DFT results

β-salt of tartar (C2/c, No. 15), substitutional Sr impurity at the K site, site 4a: 0 0 0 | r²SCAN with HSE06 band edges (remark: further charges may be stable) | unpaired electrons (charge +1) 0.00 | unpaired electrons (charge 0) 1
Ba₂GeP₂ (P2₁/c, No. 14), Ge vacancy | r²SCAN+rVV10 with HSE06 band edges | unpaired electrons (charge +2) 0.00 | unpaired electrons (charge +1) 1 | unpaired electrons (charge 0) 0.00 | unpaired electrons (charge -1) 1
Ba2Ge2Te5 (Pna21), Ge vacancy, site 4a at 0.06 0.52 0.36 | r²SCAN+rVV10 with HSE06 band edges (remark: further charges may be stable) | unpaired electrons (charge +2) 0.00 | unpaired electrons (charge 0) 0.00 | unpaired electrons (charge -1) 1 | unpaired electrons (charge -2) 0.00
SrHfSi3O9 (P-6c2), Al on Hf's site | r²SCAN with HSE06 band edges (remark: further charges may be stable) | unpaired electrons (charge 0) 1 | unpaired electrons (charge -1) 0.00
cubic aluminium arsenide, As vacancy | r²SCAN with HSE06 band edges | unpaired electrons (charge +2) 1 | unpaired electrons (charge +1) 0.00 | unpaired electrons (charge 0) 1 | unpaired electrons (charge -1) 0.00
HgMg₂Se₃ (Cc, No. 9), Mg vacancy, site 4a: 0.0 0.25 0.5 | r²SCAN+rVV10 with HSE06 band edges | unpaired electrons (charge +2) 0.00 | unpaired electrons (charge -1) 1 | unpaired electrons (charge -2) 0.00
AgGeSbO₅ (C2/c, No. 15), Ag on the Sb site | r²SCAN with HSE06 band edges (remark: further charges may be stable) | unpaired electrons (charge 0) 0.00 | unpaired electrons (charge -1) 1 | unpaired electrons (charge -2) 0.00
TlHCO2 (Pnna), S on O's site | r²SCAN with HSE06 band edges (remark: further charges may be stable) | unpaired electrons (charge +1) 1 | unpaired electrons (charge 0) 0.00
PtGeSe (Pca2₁, No. 29), Ge vacancy | r²SCAN with HSE06 band edges | unpaired electrons (charge +2) 0.00 | unpaired electrons (charge +1) 1 | unpaired electrons (charge 0) 0.00
BeSeO₃·H₂O (P2₁2₁2₁, No. 19), substitutional S impurity at the O site, site 4a: 0.21 0.83 0.88 | r²SCAN with HSE06 band edges | unpaired electrons (charge +2) 0.00 | unpaired electrons (charge +1) 1 | unpaired electrons (charge 0) 0.00 | unpaired electrons (charge -1) 1 | unpaired electrons (charge -2) 0.00
beta-germanium disulphide (P2₁/c, No. 14), S vacancy, reduced coordinates (0.33, 0.03, 0.8), position 4e | r²SCAN+rVV10 with HSE06 band edges | unpaired electrons (charge +2) 0.00 | unpaired electrons (charge 0) 0.00 | unpaired electrons (charge -1) 1 | unpaired electrons (charge -2) 0.00
beta-calcium tetraborate, Ca interstitial | r²SCAN with HSE06 band edges (remark: further charges may be stable) | unpaired electrons (charge +2) 0.00 | unpaired electrons (charge +1) 1